DFT results

Within r2SCAN+rVV10, ScVO4(100) [I41/amd] with a Pd2B(110) [Pnnm] overlayer is found to have a shortest distance across the interface of 2.18 Å and an interfacial dipole shift of -0.603 eV.

Within r²SCAN, Ir5Sc2P2 [P4/mmm] is found to have an unscreened free-electron (Drude) plasma energy of 3.37 eV, a smallest principal value of unscreened ħω_p of 2.90 eV, a total solar absorptance of an opaque surface of 45 %, a light transmittance τv of a 10 nm layer of 15 % and an average interband ε₂ between 800 and 2500 nm of 25.

Within HSE06, an InPt2Sr2(010) slab [C2/c] (8.9 Å film) is found to have a mean density of states in a window of roughly ±0.2 eV centred on EF of 0.380 states/eV per atom.

Mg2HgZnS4 [I-42m] was studied in r2SCAN+rVV10, where its calculated Kane energy EP of the lowest direct interband transition equals 5.66 eV.

Within r²SCAN, PaPt2Zn [R-3m] is found to have an unscreened free-electron (Drude) plasma energy of 4.12 eV, a smallest principal value of unscreened ħω_p of 3.32 eV, a lowest volume plasmon energy Ep of 14.49 eV, a total solar absorptance of an opaque surface of 43 %, a light transmittance τv of a 10 nm layer of 20 % and an energy width ΔE of the hyperbolic window of 0.00 eV.

MoCaBa2O6 [C2/m] was studied in r²SCAN, where its average Bader volume per Ba atom equals 22.9 Å^3, its average Bader volume per Ca atom equals 10.8 Å^3, its average Bader volume per Mo atom equals 8.3 Å^3 and its average Bader volume per O atom equals 13.8 Å^3.

C24H32N8O6S2 [P-1] was studied in r2SCAN+rVV10, where its E_above_hull equals 246 meV atom⁻¹, its crystal binding energy relative to isolated atoms equals 4.65 eV atom⁻¹ and its D_calc equals 1.45 g/cm^3.

Within r2SCAN shifted to the HSE06 gap, PtSr2O4 [Pbam] is found to have a calculated offset of the absorption onset above the band gap of 0.28 eV, a direct absorption onset at α = 10 μm⁻¹ of 4.45 eV, a direct absorption coefficient at 589 nm of 0.00 per μm and a maximum theoretical PV efficiency for a 0.5-micrometer-thick absorber (direct absorption only) of 6.4 %.

Within r2SCAN+rVV10, CuEuCeTeSe2 [Cmcm] is found to have a magnitude of e²qQ/h at the Cu site of 6.50 MHz, a highest Cu NQR frequency of 3.68 MHz, a principal EFG component Vzz at the Te site of -13.2 ×10²¹ V/m², an EFG asymmetry parameter η at the Te site of 0.36, a principal EFG component Vzz at the Se site of 10.8 ×10²¹ V/m² and an EFG asymmetry parameter η at the Se site of 0.08.

Electrons in Bi3Te2S [P-3m1] was studied in HSE06 with spin–orbit coupling, where its Seebeck coefficient at 300 K and a carrier concentration of 1e+20 cm⁻³ equals -138 uV/K.

Within r2SCAN+U+rVV10, MnFr2Br4 [P21/m] is found to have a Curie–Weiss temperature of -2.3 K.

The (0001) surface of Sc3Rh2 [P-3m1] (16.6 Å film) was studied in r2SCAN+rVV10 (remark: doubtful: it includes the strain energy of another functional's geometry), where its specific surface energy equals 1.19 J m⁻².

Within r2SCAN+U, U3MnK2O11 [R-3c] (at 600 K) is found to have a 100 × F_cubic/F_harmonic at classical thermal displacements of 20, a percentage contribution of four-phonon processes to the scattering of heat-carrying phonons of 16 and a coherence contribution to lattice thermal conductivity in percent of 39.

Within r2SCAN+U, DyCuTe2O6Cl [P21/c] is found to have an average Bader volume per Dy atom of 13.0 Å^3, an average Bader volume per Cu atom of 10.7 Å^3, an average Bader volume per Te atom of 20.6 Å^3, an average Bader volume per Cl atom of 32.3 Å^3 and an average Bader volume per O atom of 14.1 Å^3.

Si(SeO3)2 [P21/c] was studied in r²SCAN, where its Pugh's ratio B/G equals 1.53, its longitudinal sound velocity vL equals 5.13 km/s, its shear wave velocity equals 3.03 km/s, its mean sound speed equals 3.36 km/s, its T_Debye equals 424 K and its minimum lattice contribution to the thermal conductivity equals 1.1 W/(m K).

Within DD-RSH-CAM, Cr on Al's site in alpha-Al2O3 [R-3c] (remark: further charges may be stable) is found to have a (-/2-) defect level above the top of the valence band of 9.64 eV.

Ca4SiP [P4/mmm] was studied in r²SCAN, where its elastic modulus c11 equals 79.4 GPa, its elastic modulus c12 equals 36.9 GPa, its elastic modulus c13 equals 15.5 GPa, its elastic modulus c33 equals 99.3 GPa, its elastic modulus c44 equals 20.4 GPa and its elastic modulus c66 equals 43.6 GPa.

Within r2SCAN+rVV10, Mg2RhBi2 [I41/amd] is found to have a mean Bader effective charge QB of Mg of 1.50 e, a mean Bader effective charge QB of Rh of -1.66 e and a mean Bader effective charge QB of Bi of -0.68 e.

The (110) surface of Ru2CrSn [Fm-3m] (ending in Ru2CrSn over Ru2CrSn) was studied in r²SCAN, where its specific surface energy equals 2.14 J m⁻².

Within r²SCAN, Al2MgSi2 [P-3m1] is found to have an interband contribution to ε2 at 3 eV of 45 and an interband contribution to ε2 at 5 eV of 7.4.

Within r2SCAN+rVV10 shifted to the HSE06 gap, KPbBiBr6 [P-31c] is found to have a refractive index for 589 nm light polarised normal to the c axis of 2.15 and a real part of the refractive index for E ∥ c at 589 nm of 2.12.

Within rigid-ion Morse (force field), TiCa2O4 [P4122] (+1% uniaxial strain along [001]) is found to have an atomic volume of 13.8 Å^3/atom.

Within r²SCAN, BiCd2Y5 [I4/mcm] is found to have a spin polarization of the current (negative for minority spin) of 0.00 %, a smallest principal value of the plasma frequency tensor of 1.62 eV, a max. eigenvalue of the ωp tensor of 1.76 eV, an electron mean free path–resistivity product λρ_0 of 43.2 10⁻¹⁶ Ω m², a resistivity × electron MFP, best axis of 38.0 10⁻¹⁶ Ω m² and a resistivity–mean free path product along the least favorable axis of 46.3 10⁻¹⁶ Ω m².

CoAlMoTi3 [Amm2] was studied in PBEsol+DMFT, where its max. long-lived d moment (PM state) equals 0.589 μB, its largest instantaneous d-shell moment m_inst equals 1.708 μB and its mass enhancement factor equals 1.468.